{"compound": "CrSb2", "space_group": "Pnnm", "method": "r2SCAN meta-GGA", "shear modulus [GPa]": 46, "Young's modulus [GPa]": 112}
{"compound": "Heusler ScPd2Sn", "method": "r2SCAN meta-GGA", "shear modulus [GPa]": 38, "Young's modulus [GPa]": 105}